compound & space group & system & method & result \\
\hline
silver metasilicate (010) deposited on InGaSb₂(100) [zincblende (110)] & - & - & r2SCAN+rVV10 & work of separation per unit area 1.37 J m⁻²; closest atomic contact across the interface 2.04 angstrom; interface dipole barrier 0.476 eV \\
SrIr2O6 & P-31m & - & r2SCAN & E_hull 13 meV per atom; E_coh 5.08 eV per atom; ρ 7.46 g/cc; E_form (SOC) -1.433 eV per atom \\
tetragonal MoNi₁₄Cu & P4/mmm & - & r2SCAN & average Bader volume of Mo 12.7 Å³; average Bader volume of Ni 10.7 Å³; average Bader volume of Cu 10.5 Å³ \\
tetragonal MgZrIn₂ & P4/mmm & - & r2SCAN & electric field gradient Vzz at Mg 1.49 ×10²¹ V/m²; quadrupole asymmetry parameter for magnesium 0.00; magnitude of e²qQ/h at the Mg site 7.17 MHz; max. NQR freq. (Mg) 2.15 MHz; electric field gradient Vzz at Zr 0.39 ×10²¹ V/m²; quadrupole asymmetry parameter for zirconium 0.00 \\
tetragonal zirconia(100) deposited on silicon(100) & - & - & r2SCAN+rVV10 & work of separation per unit area 1.53 J m⁻²; closest atomic contact across the interface 1.70 angstrom; interface dipole barrier -1.87 eV \\
SrPd3O6 & Cmmm & at 600 K & r2SCAN & third-order force as a percentage of the second-order force for classical thermal displacements 20; four-phonon share of heat-carrying phonon scattering in per cent 12; percentage of κ_lat carried by phonon coherences 2 \\
orthorhombic ZnZr₆N₄ & Cmcm & - & r2SCAN & ρ 7.07 g/cc; ΔE vs. competing phases 18 meV per atom; E_coh 6.49 eV per atom; DOS at EF 0.34 per eV per atom \\
monoclinic LaCO & C2/m & N incorporated on the O sublattice, defect formation energy minimized over growth conditions & r2SCAN with HSE06 band edges & formation energy (charge +3, Fermi level at VBM) -5.76 eV; formation energy (charge +2, Fermi level at VBM) -2.68 eV; formation energy (charge 0, Fermi level at VBM) 2.11 eV; formation energy (charge -1, Fermi level at VBM) 3.91 eV \\
hexagonal BaAlSi & P6₃/mmc & - & r2SCAN & L* value 67; CIELAB red-green coordinate a* -1; CIELAB b* 0.00; C*ab 1 \\
cubic Ti₂RuCu & Fm-3m & - & HSE06 & mean density of states in a window of roughly ±0.2 eV centred on EF 0.534 states/eV per atom; average band velocity magnitude at EF 3.815 10⁵ m/s; G_VRH 56.22 GPa; Hill-averaged Young's modulus 153.2 GPa; elastic stiffness constant C11 230.5 GPa; elastic stiffness constant C12 164.0 GPa \\
beta-silver gallium oxide & - & calculated at 300 K & r2SCAN & lattice thermal conductivity 0.88 W/(m K); kL (no isotope scattering) 0.89 W/(m K); lattice thermal conductivity including grain-boundary scattering (100 nm grains) 0.84 W/(m K); thermal diffusivity due to phonons 0.36 mm²/s; isochoric volumetric heat capacity 2.46 MJ/(m³ K); heat-capacity-weighted anharmonic phonon linewidth as a percentage of frequency 6.8 \\
P63mc GaN(11-20) on P-4m2 Si3Ge(112) [diamond structure (110)] & - & - & r2SCAN+rVV10 & work of separation per unit area 2.41 J m⁻²; closest atomic contact across the interface 1.78 angstrom; interface dipole barrier -0.49 eV \\